Q: What does r²SCAN give for K2O4SrTi in Pmn21, No. 31?
A: The quadrupole coupling size (Sr) is 26.1 MHz, the highest NQR line (Sr) is 4.32 MHz, the field gradient Vzz (Ti) is 2.00 ×10²¹ V/m², the field gradient's asymmetry (Ti) is 0.61, the quadrupole coupling size (Ti) is 11.9 MHz and the highest NQR line (Ti) is 2.46 MHz.

Task: estimate the r²SCAN result for CuGa3Ta2 in P63/mmc, No. 194.
Answer: quadrupole coupling size (Cu) 14.1 MHz, highest NQR line (Cu) 7.06 MHz, field gradient Vzz (Ga) -3.66 ×10²¹ V/m², field gradient's asymmetry (Ga) 0.73, quadrupole coupling size (Ga) 15.1 MHz and highest NQR line (Ga) 8.22 MHz

Task: estimate the r²SCAN result for Co2Sc2Sn in C2/c, No. 15.
Answer: quadrupole coupling size (Co) 25.9 MHz, highest NQR line (Co) 5.08 MHz, field gradient Vzz (Sn) -10.5 ×10²¹ V/m² and field gradient's asymmetry (Sn) 0.24

Q: What does r²SCAN give for Ti2MoCu in P4/mmm?
A: The quadrupole coupling size (Mo) is 4.59 MHz, the highest NQR line (Mo) is 1.38 MHz, the field gradient Vzz (Cu) is -2.59 ×10²¹ V/m², the field gradient's asymmetry (Cu) is 0.00, the quadrupole coupling size (Cu) is 13.8 MHz and the highest NQR line (Cu) is 6.88 MHz.

Task: estimate the r²SCAN+rVV10 result for I6InRu in C2, No. 5.
Answer: quadrupole coupling size (Ru) 180 MHz and highest NQR line (Ru) 54.1 MHz

Task: estimate the r²SCAN result for O6RbVW in P312, No. 149.
Answer: quadrupole coupling size (V) 4.51 MHz, highest NQR line (V) 0.967 MHz, field gradient Vzz (W) -13.0 ×10²¹ V/m², field gradient's asymmetry (W) 0.00, field gradient Vzz (O) -1.81 ×10²¹ V/m² and field gradient's asymmetry (O) 0.28

Task: estimate the r²SCAN result for BNbV in I4/mmm, No. 139.
Answer: quadrupole coupling size (V) 3.82 MHz, highest NQR line (V) 0.781 MHz, field gradient Vzz (B) -0.24 ×10²¹ V/m², field gradient's asymmetry (B) 0.00, quadrupole coupling size (B) 0.235 MHz and highest NQR line (B) 0.117 MHz

Task: estimate the r²SCAN+rVV10 result for C6H6KLiO7 in P-1, No. 2.
Answer: quadrupole coupling size (Li) 0.104 MHz and highest NQR line (Li) 0.052 MHz

Task: estimate the r²SCAN+rVV10 result for CsFe2KS4 in C2, No. 5.
Answer: quadrupole coupling size (K) 1.02 MHz and highest NQR line (K) 0.572 MHz

Q: What does r²SCAN give for BiIn2Zn2 in P4/mbm, No. 127?
A: The quadrupole coupling size (In) is 138 MHz, the highest NQR line (In) is 22.8 MHz, the field gradient Vzz (Bi) is -20.5 ×10²¹ V/m², the field gradient's asymmetry (Bi) is 0.00, the quadrupole coupling size (Bi) is 210 MHz and the highest NQR line (Bi) is 34.9 MHz.

Q: What does r²SCAN give for Cu2Pt3Sr in P6/mmm, No. 191?
A: The quadrupole coupling size (Cu) is 30.3 MHz and the highest NQR line (Cu) is 15.1 MHz.

Task: estimate the r²SCAN result for BaGaInPd2 in P4/nmm, No. 129.
Answer: quadrupole coupling size (In) 61.9 MHz, highest NQR line (In) 10.3 MHz, field gradient Vzz (Ga) 6.39 ×10²¹ V/m², field gradient's asymmetry (Ga) 0.00, quadrupole coupling size (Ga) 26.4 MHz and highest NQR line (Ga) 13.2 MHz

Task: estimate the r²SCAN result for GaLa2Ru2 in C2/c, No. 15.
Answer: quadrupole coupling size (Ru) 133 MHz, highest NQR line (Ru) 36.6 MHz, field gradient Vzz (Ga) -7.91 ×10²¹ V/m², field gradient's asymmetry (Ga) 0.40, quadrupole coupling size (Ga) 32.7 MHz and highest NQR line (Ga) 16.8 MHz

Task: estimate the r²SCAN+rVV10 result for LiRbSb2Sn in I-4m2, No. 119.
Answer: quadrupole coupling size (Sb) 566 MHz and highest NQR line (Sb) 165 MHz

Task: estimate the r²SCAN result for Nb4RuPt3 in Pmmm.
Answer: quadrupole coupling size (Ru) 8.92 MHz and highest NQR line (Ru) 2.46 MHz

Q: What does r²SCAN give for Au4Cu2Zn in I4/mmm, No. 139?
A: The quadrupole coupling size (Zn) is 9.61 MHz and the highest NQR line (Zn) is 2.88 MHz.